DFT results

Formula  Space group  System  Method  Remark  Result
BaAgAu3  No. 63  -  DFT (r2SCAN)  -  optical dielectric constant (real part, 633 nm) -4.1; imaginary permittivity ε″ at 633 nm 15
NbGa3(001) on top of ZnGa2Se4(100)  -  -  r2SCAN+rVV10  this method failed a lab check: work of separation  separation work 1.10 J m⁻²
Mg3CdTe4  No. 215  at 4 GPa  HSE06+BSE  -  n(589 nm) with excitonic effects 2.803
CsZr2(AsO4)3  No. 167  -  DFT (r2SCAN)  -  elastic tensor component C11 115 GPa; elastic tensor component C12 53.5 GPa; elastic tensor component C13 86.3 GPa; elastic tensor component C33 182 GPa; elastic tensor component C44 67.7 GPa; elastic tensor component C14 -11.5 GPa
sulvanite Cu3VS4  -  H_i center  r2SCAN with HSE06 band edges  -  no. of unpaired electrons for defect charge +1 0.00; no. of unpaired electrons for defect charge 0 1; no. of unpaired electrons for defect charge -1 0.00
Ba3Ga3Ge2SbO14  P321  -  MACE-MPA-0 (machine-learned potential)  -  formation energy from the elements -2.31 eV per atom
MnHfO3  No. 148  -  DFT-PBEsol  -  transverse sound velocity vt of the polycrystalline aggregate 2.416 km/s; θD^el 355.4 K
La2RhNiB2N2  P-4m2  -  hybrid DFT (HSE06)  -  D(E) averaged from about 0.4 eV below to about 0.4 eV above EF 0.225 states/eV per atom
Lu2Au2In  No. 127  -  DFT (r2SCAN)  -  resistivity–mean free path product along the worst axis 28.4 ×10⁻¹⁶ Ω m²
Li4Mn3Ti5O16  No. 1  -  r2SCAN+U  -  compression modulus 121 GPa
Mg2NiAs2  P63/mmc  -  DFT (r2SCAN)  metallic, and in good metals electrons carry most of the heat  bulk modulus divided by modulus of rigidity 2.37; longitudinal sound velocity 5.14 km/s; transverse sound velocity 2.67 km/s; Debye sound velocity vD 2.99 km/s; T_Debye 346 K; glass limit of κ_lat 0.88 W m-1 K-1
Ba3NpS6  No. 167  -  r2SCAN+rVV10  -  electric field gradient Vzz at Ba -8.24 ×10²¹ V/m²; (Vxx − Vyy)/Vzz at the Ba site 0.24; size of the Ba NMR quadrupolar coupling CQ 47.0 MHz; highest-frequency Ba NQR line 23.7 MHz; electric field gradient Vzz at S 1.70 ×10²¹ V/m²; (Vxx − Vyy)/Vzz at the S site 0.98
Sn2GeSe6  -  2D slab, +0.5% biaxial strain in its plane  DFT (r2SCAN)  -  E_strained − E_unstrained 0.512 meV/atom; average in-plane stress (tensile positive) 0.445 N/m
La2FePdO6  No. 12  -  r2SCAN+U  -  n-type DOS effective mass 1.2 m_e; 300 K effective density of conduction-band states NC 3.1e+19 cm^-3; CB1–CB2 separation within the CBM spin channel 1.35 eV; separation between Ec↑ and Ec↓ 0.48 eV; mh 1.0 m_e; hole DOS mass mdh 1.2 m_e
(110) ScPt5Zn4 surface  No. 123  8.2 Å film  DFT (r2SCAN)  -  average distance from each atom to its closest neighbor 2.635 Å; slab thickness d between the centres of the outermost atoms 6.987 Å; shortest interatomic distance d_min 2.578 Å
RhCoAl2  Fm-3m  (110) surface, 12.3 Å film  MS-B86bl  -  vacuum work function 4.83 eV
CsBBr3  No. 58  -  r2SCAN+rVV10  -  splitting of the top two valence bands 0.00 eV
β-Al2TiO5  No. 63  -  hybrid DFT (HSE06)  -  calculated bandgap energy 4.71 eV
BaCa5Te6  No. 12  at 300 K  r2SCAN+rVV10  -  cubic force at classical thermal amplitudes (% of harmonic) 20; 100 × τ_4ph⁻¹/τ_total⁻¹ for heat-carrying modes 8; percentage of lattice thermal conductivity from wave-like tunnelling 5
(210) UNi4Cu surface  No. 216  -  DFT (r2SCAN)  -  surface energy γ 2.26 J m⁻²
Ba2Zn2B6O13  No. 2  V_Ba^{0} center, site 2i at 0.08 0.45 0.34, Ba-rich  DFT (r2SCAN)  -  ΔM_tot 0.0 μB
cubic Y2O3  No. 206  O_i–Ge_Y complex  hybrid DFT (HSE06)  -  metastable trap level Et − Ev (1+/0) 2.49 eV; metastable trap depth Ec − Et (1+/0) 3.16 eV; metastable trap level Et − Ev (2-/3-) 3.66 eV; metastable trap depth Ec − Et (2-/3-) 2.00 eV
FeGeF4  No. 15  -  r2SCAN+U+rVV10  -  electron effective mass along a direction 13° from [001] 0.68 m_e; electron effective mass along b 1.3 m_e; me* at 13° from the (100) plane normal 1.3 m_e
CuAu-ordered CuAlS2  -  Al_Cu center  r2SCAN with HSE06 band edges  further charges may be stable  trap level Et − Ev (2+/0) 1.81 eV; trap depth Ec − Et (2+/0) 0.94 eV
ThB12H12  No. 9  -  DFT (r2SCAN)  -  energy offset ΔE to the next same-spin valence band 0.18 eV
MgAuPd2  No. 123  -  DFT (r2SCAN)  -  minimum optical phonon frequency ω_min at the Γ point (imaginary modes negative) 103.5 cm^-1
CsSrRhO3  No. 12  -  DFT (r2SCAN)  -  calculated bandgap energy 0.00 eV
zinc-blende InAs  -  at 600 K  r2SCAN+rVV10  -  50% quantile of the κL-weighted phonon frequency distribution 36 cm^-1; 90% quantile of the κL-weighted phonon frequency distribution 77 cm^-1
ScFe2C2  Fddd  -  r2SCAN + SOC  -  magnetocrystalline anisotropy constant 0.11 MJ/m³; anisotropy energy E_ani 0.017 meV per magnetic atom; net spin magnetization 0.12 T
Mg2Ir3Sn2  No. 166  Sn-119 Moessbauer spectrometry  DFT (r2SCAN)  -  Sn isomer shift relative to CaSnO3 or SnO2 1.35 mm/s; Sn quadrupole splitting -1.23 mm/s; electric field gradient Vzz at Sn 14.8 ×10²¹ V/m²; (Vxx − Vyy)/Vzz at the Sn site 0.00
Sc5GeSe5  C2/m  -  DFT (r2SCAN)  -  hyperbolic bandwidth 0.00 eV; ⟨ε2^inter⟩ (800–2500 nm) 3.6
BaSb2Te4  No. 63  -  r2SCAN+rVV10  -  shear modulus of elasticity 16.4 GPa; modulus of elasticity 43.5 GPa; Poisson's coefficient ν 0.32; mass per unit volume 5.99 g/cm^3; bulk modulus −V(∂P/∂V) 41.2 GPa; A^U 1.5